First-principles data

compound & symmetry & system & functional & cubic forces at classical thermal displacements percent of harmonic & four phonon percent of heat carrying phonons scattering & tunnelling percent of conductivity \\
\hline
B4 magnesium oxide & - & 600 K & r2SCAN meta-GGA & 24 & 10 & 0.00 \\
KBBF (KBe2(BO3)F2) & R32, no. 155 & 300 K & r2SCAN meta-GGA & 14 & 24 & 12 \\
PtSeS & P3m1 & at 300 K & r2SCAN+rVV10 & 13 & 4 & 0.00 \\
NiPd3Si4 & P21/m, no. 11 & 600 K & r2SCAN meta-GGA & 27 & 10 & 13 \\
CuAsSe & Pbcn, no. 60 & 300 K & r2SCAN meta-GGA & 22 & 11 & 10 \\
zirconium disulfide (ZrS2) & Fd-3m, no. 227 & 600 K & r2SCAN meta-GGA & 25 & 13 & 17 \\
ZnBe3Se4 & P-43m, no. 215 & 300 K & r2SCAN meta-GGA & 17 & 6 & 1 \\
Ga2AlN3 & Imm2, no. 44 & 300 K & r2SCAN meta-GGA & 13 & 2 & 0.00 \\
calcium nitride bromide (Ca2NBr) & R-3m, no. 166 & 300 K & r2SCAN meta-GGA & 15 & 8 & 3 \\
Li3SrMnN3 & R-3, no. 148 & 300 K & r2SCAN meta-GGA & 18 & 5 & 6 \\
MoSeS & P-6m2 & at 600 K & r2SCAN+rVV10 & 17 & 4 & 0.00 \\
Li2CuW2O8 & P-1, no. 2 & 300 K & r2SCAN meta-GGA & 15 & 12 & 8 \\